DFT results

Compound & Space group & Functional & Remark & Result \\
\hline
SnSiGe$_2$ & Pmm2 & MS0 & - & unit cell volume 99.63 Å³; number of formula units Z 1 \\
M'-type yttrium tantalate & - & hybrid DFT (HSE06) & - & cell volume V (Z = 2) 147.1 Å³; volume per atom 12.26 Å³ \\
AlGa$_2$Mn$_3$ & Cmmm & DFT (PBEsol) & - & cell volume V 152.8 Å³; number of atoms in the cell 12 \\
Ga3B2N5 & I-4m2 & DFT (PBEsol) & - & unit cell volume (Z = 2) 178.5 Å³; volume per atom 8.927 Å³ \\
NbVLi$_2$O$_6$ & R3 & PET-MAD-S 1.6 (machine-learned potential) & - & volume of the unit cell (hexagonal axes, Z = 3) 299.4 Å³ \\
ZrSiO4 & F-43m & MACE-MPA-0+D3(BJ) (machine-learned potential) & - & volume of the unit cell (Z = 4) 575.5 Å³; volume per atom 23.98 Å³ \\
CsAuF$_6$ (cesium hexafluoroaurate) & R-3 & r²SCAN+rVV10+SOC & doubtful: this method may have relaxed the cell to another structure than the given one & cell volume V (hexagonal axes, 24 atoms) 423.9 Å³ \\
MgSb$_2$TiS$_6$ & R3 & PBEsol+U & - & unit cell volume (hexagonal axes, Z = 3) 646.9 Å³ \\
Zn$_2$Au$_3$Ag & Cmmm & DFT (r2SCAN) & - & cell volume V (Z = 2) 195.4 Å³ \\
CoF4 & Fdd2 & r²SCAN+U & - & cell volume V (40 atoms) 467.2 Å³; volume per atom 11.68 Å³ \\
Nb$_4$CN$_3$ & P-3m1 & DFT (r2SCAN) & - & conventional cell volume (Z = 1) 86.23 Å³; volume per atom 10.78 Å³ \\
Pb$_2$NaRbSe$_3$ & P-1 & DFT (PBEsol) & - & unit cell volume 429.8 Å³; number of formula units Z 2; volume per atom 30.70 Å³ \\
YbBO$_3$ (ytterbium borate) & R-3c & rSCAN & - & unit cell volume (hexagonal axes, 30 atoms) 333.8 Å³ \\
CaYCo2Ga & Imm2 & DFT (PBEsol) & - & volume of the unit cell 177.9 Å³; number of formula units Z 2 \\
ThCaCsF$_7$ & Amm2 & hybrid DFT (HSE06) & - & conventional cell volume (Z = 2) 395.8 Å³; volume per atom 19.79 Å³ \\
AgLiF$_2$ & R-3m & DFT (PBE) & - & volume of the unit cell (hexagonal axes, 12 atoms) 151.5 Å³ \\
Sr2PdAg3Ga4 & P-4m2 & hybrid DFT (HSE06) & - & unit-cell volume (Z = 1) 218.4 Å³ \\
AlIn$_2$Sb$_3$ & P3m1 & DFT (PBEsol) & - & volume of the conventional unit cell (Z = 1) 196.8 Å³ \\
gallite (copper gallium disulfide) & - & AM05 & - & cell volume V (16 atoms) 294.1 Å³ \\
AlRuY$_2$ & P4/mmm & MACE-MPA-0 (machine-learned potential) & - & volume of the conventional unit cell 87.72 Å³; number of atoms in the cell 4 \\
RhSc$_2$Mg & P4/mmm & MACE-MPA-0 (machine-learned potential) & - & unit cell volume 80.08 Å³; number of atoms in the cell 4; volume per atom 20.02 Å³ \\
RhCuO$_2$ & R-3m & DFT (PBEsol) & - & unit cell volume (hexagonal axes) 119.6 Å³; number of formula units Z 3 \\
YCrFe11 & Imm2 & DFT (r2SCAN) & - & unit cell volume 346.6 Å³; number of formula units Z 2 \\
TaW4Sb4 & I4/m & DFT (r2SCAN) & - & conventional cell volume 360.0 Å³; number of formula units Z 2; volume per atom 20.00 Å³ \\